{"compound": "amorphous Ga0.6Al0.4O1.5 on InP", "method": "r²SCAN with hybrid band edges", "remark": "a learned potential made the glass; this method failed its lab check", "electron barrier [eV]": 1.161, "hole barrier [eV]": 2.893}
{"compound": "Si(001) contacted by Ti5Si3, with segregated Ir", "method": "r²SCAN with HSE06 band edges", "remark": "this method failed its lab check", "electron barrier [eV]": 0.58, "hole barrier [eV]": 0.54}
{"compound": "1L MoSSe (S side down) in contact with Zn(10-10)", "method": "r²SCAN+rVV10 with HSE06 band edges", "remark": "this method failed a lab check: a barrier's change between two contacts, against spectra", "electron barrier [eV]": 0.342, "hole barrier [eV]": 1.61}
{"compound": "cubic ScPt3(100) on a hexagonal LiO(10-10) substrate, coincidence cell 3", "method": "r²SCAN+rVV10 with HSE06 band edges", "remark": "this method failed a lab check: a barrier's change between two metals on one substrate", "electron barrier [eV]": 1.36, "hole barrier [eV]": 3.00}